{"formula": "orthorhombic ZrTa3C4", "sg": "Cmmm, #65", "xc": "HSE06", "unit-cell volume [Å³]": 182.4, "number of atoms in the cell": 16, "volume per atom [Å³]": 11.40}
{"formula": "Fe10Pt17Al3", "sg": "P-1", "xc": "r2SCAN", "unit-cell volume (30 atoms) [Å³]": 427.8, "volume per atom [Å³]": 14.26}
{"formula": "tetragonal SmPtSi", "sg": "I41md, #109", "xc": "SevenNet-0 (machine-learned potential)", "unit-cell volume (12 atoms) [Å³]": 252.4}
{"formula": "tetragonal Zr2AlGe2", "sg": "P4/mbm, #127", "xc": "r2SCAN", "unit-cell volume (Z = 2) [Å³]": 182.6, "volume per atom [Å³]": 18.26}
{"formula": "Pb3S2Te", "sg": "C2/m", "xc": "r2SCAN", "unit-cell volume [Å³]": 353.1, "number of atoms in the cell": 12}
{"formula": "orthorhombic SO2", "sg": "Aea2, #41", "xc": "r2SCAN+rVV10", "unit-cell volume [Å³]": 202.9, "number of atoms in the cell": 12}
{"formula": "monoclinic ZnAl2SnN4", "sg": "Cm, #8", "xc": "HSE06", "unit-cell volume [Å³]": 378.5, "number of formula units Z": 4}
{"formula": "tetragonal Pb4SSe3", "sg": "P4/mmm, #123", "xc": "PBEsol", "unit-cell volume (8 atoms) [Å³]": 220.9, "volume per atom [Å³]": 27.62}
{"formula": "CrVO3", "sg": "R-3", "xc": "r2SCAN+U", "unit-cell volume (hexagonal axes, Z = 6) [Å³]": 297.9, "volume per atom [Å³]": 9.930}
{"formula": "triclinic RbNa2V3O9", "sg": "P-1, #2", "xc": "PBE+U", "unit-cell volume [Å³]": 489.0, "number of formula units Z": 2}
{"formula": "monoclinic FeGaO3", "sg": "C2/m, #12", "xc": "r2SCAN+U", "unit-cell volume (40 atoms) [Å³]": 432.4, "volume per atom [Å³]": 10.81}
{"formula": "tetragonal Mg2SnSe4", "sg": "I-42m, #121", "xc": "MS-PBEl", "unit-cell volume [Å³]": 422.4, "number of atoms in the cell": 14}